DFT results

| Formula | Space group | Theory | Result |
|---|---|---|---|
| NaMn4As3 | P4/mmm | r2SCAN | cell volume 165.9 Å³; number of atoms in the cell 8 |
| GaAl2P3 | P3m1 | PBE | unit cell volume (6 atoms) 125.2 Å³ |